{"formula": "copper", "xc": "DFT-PBE", "cell volume V (4 atoms) [Å³]": 47.82}
{"formula": "BaCa4Mg", "sg": "P4/mmm, No. 123", "xc": "DFT-HSE06", "conventional cell volume (6 atoms) [Å³]": 261.0}
{"formula": "Ag3Rh", "sg": "Pm-3m, No. 221", "xc": "DFT-PBE", "unit cell volume (Z = 1) [Å³]": 67.25, "volume per atom [Å³]": 16.81}
{"formula": "Ti3B2C2", "sg": "R-3m", "xc": "DFT-PBEsol", "unit cell volume (hexagonal axes) [Å³]": 194.5, "number of formula units Z": 3}
{"formula": "BaGeN2", "sg": "P4/nmm, No. 129", "xc": "DFT (LDA)", "cell volume V [Å³]": 119.3, "number of atoms in the cell": 8}
{"formula": "rutile tin(IV) oxide", "sg": "P4_2/mnm, No. 136", "xc": "rigid-ion Morse (force field)", "conventional cell volume [Å³]": 71.80, "number of atoms in the cell": 6}
{"formula": "Y8W11O46", "sg": "P2", "xc": "r2SCAN+U", "volume of the unit cell (Z = 1) [Å³]": 925.0}
{"formula": "ordered BaLaIn0.5Ga1.5Al2", "sg": "I4mm, No. 107", "xc": "PET-OMat-S (machine-learned potential)", "unit cell volume (24 atoms) [Å³]": 660.9}
{"formula": "Zr4BN3", "sg": "Pm-3m, No. 221", "xc": "r2SCAN+SOC", "cell volume (8 atoms) [Å³]": 100.9, "volume per atom [Å³]": 12.62}
{"formula": "LiAg2Al3Te6", "sg": "P31m, No. 157", "xc": "WC", "cell volume (12 atoms) [Å³]": 313.8, "volume per atom [Å³]": 26.15}
{"formula": "wurtzite copper monochloride", "xc": "MACE-MPA-0+D3(BJ) (machine-learned potential)", "cell volume V (Z = 2) [Å³]": 75.40}
{"formula": "ordered CdSe0.5Te0.5", "sg": "R3m, No. 160", "xc": "DFT (LDA)", "conventional cell volume (hexagonal axes, 12 atoms) [Å³]": 365.7}
{"formula": "CsKTi4V6O24", "sg": "R-3, No. 148", "xc": "r2SCAN+U", "conventional cell volume (hexagonal axes) [Å³]": 1628, "number of formula units Z": 3}
{"formula": "Ca3Ga2O5Cl2", "sg": "I4/mmm, No. 139", "xc": "PBE+D3(BJ)", "cell volume V (24 atoms) [Å³]": 339.4, "volume per atom [Å³]": 14.14}
{"formula": "CsZn4As3", "sg": "P4/mmm, No. 123", "xc": "MACE-MPA-0 (machine-learned potential)", "unit cell volume [Å³]": 194.3, "number of atoms in the cell": 8, "volume per atom [Å³]": 24.29}
{"formula": "Ag3SbO4", "sg": "P-43n", "xc": "DFT-r2SCAN", "unit cell volume (16 atoms) [Å³]": 246.9, "volume per atom [Å³]": 15.43}
{"formula": "PbZnS2", "sg": "P3m1, No. 156", "xc": "PBEsol+U", "unit cell volume [Å³]": 99.43, "number of formula units Z": 1}
{"formula": "Y2HgZrO6", "sg": "P2_1/c, No. 14", "xc": "MACE-MPA-0+D3(BJ) (machine-learned potential)", "volume of the unit cell (20 atoms) [Å³]": 294.1, "volume per atom [Å³]": 14.70}
{"formula": "Ti3Nb2Ge3", "sg": "P6_3/mcm, No. 193", "xc": "r2SCAN+rVV10", "unit cell volume (16 atoms) [Å³]": 266.1}
{"formula": "Sc2Mn3Fe", "sg": "P6_3/mmc, No. 194", "xc": "DFT-PBEsol", "conventional cell volume [Å³]": 159.1, "number of formula units Z": 2, "volume per atom [Å³]": 13.26}
{"formula": "La2NiZrO6", "sg": "P4/mmm, No. 123", "xc": "DFT-PBEsol", "unit-cell volume [Å³]": 127.1, "number of atoms in the cell": 10}
{"formula": "C11H17NO5", "sg": "P2_1, No. 4", "xc": "r2SCAN+rVV10", "unit cell volume (Z = 2) [Å³]": 590.2, "volume per atom [Å³]": 8.680}
{"formula": "RbIF6", "sg": "R-3m, No. 166", "xc": "DFT-r2SCAN", "remark": "doubtful: two programs disagree under PBEsol", "conventional cell volume (hexagonal axes) [Å³]": 423.5, "number of formula units Z": 3}
{"formula": "SnSc6Te10", "sg": "R-3m, No. 166", "xc": "rVV10", "unit cell volume (hexagonal axes) [Å³]": 1583, "number of atoms in the cell": 51, "volume per atom [Å³]": 31.04}
{"formula": "ordered W0.5Mo0.5Te2", "sg": "Cm, No. 8", "xc": "rev-vdW-DF2", "cell volume V (12 atoms) [Å³]": 307.0, "volume per atom [Å³]": 25.58}
{"formula": "In5Ga2As7", "sg": "R3m, No. 160", "xc": "DFT-PBEsol", "unit cell volume (hexagonal axes, 42 atoms) [Å³]": 1118, "volume per atom [Å³]": 26.63}
{"formula": "CaSnS2", "sg": "P4/mmm, No. 123", "xc": "DFT-r2SCAN", "cell volume (4 atoms) [Å³]": 95.45}
{"formula": "Ca2WTeO8", "sg": "I-4, No. 82", "xc": "LAK", "conventional cell volume [Å³]": 321.0, "number of formula units Z": 2}
{"formula": "K2CuPdCl6", "sg": "P2_1/m, No. 11", "xc": "r2SCAN+rVV10", "unit cell volume (20 atoms) [Å³]": 593.8}
{"formula": "ThW2Si2C", "sg": "P4/mmm, No. 123", "xc": "DFT-r2SCAN", "cell volume [Å³]": 96.06, "number of formula units Z": 1, "volume per atom [Å³]": 16.01}
{"formula": "ZrTi3Re8", "sg": "P3m1, No. 156", "xc": "PET-OMat-S (machine-learned potential)", "unit cell volume [Å³]": 200.4, "number of formula units Z": 1}
{"formula": "Rb2Ir3Ge2As", "sg": "Cmcm, No. 63", "xc": "DFT-r2SCAN", "unit cell volume (Z = 4) [Å³]": 767.0}